Computed values

YAlO3(100) surface [Pnma, no. 62] by the study of adsorption in HSE06 (starting from r²SCAN's structures) -> adsorption energy of H by HSE06 0.95 eV
NiSn [P63/mmc], (10-10) surface by the study of adsorption in HSE06 (starting from r²SCAN's structures) -> adsorption energy of H by HSE06 -0.56 eV
Ag3Sn2Te4(010) surface [C2/c, no. 15] by the study of adsorption in HSE06 (starting from r²SCAN+rVV10's structures) -> adsorption energy of H by HSE06 0.13 eV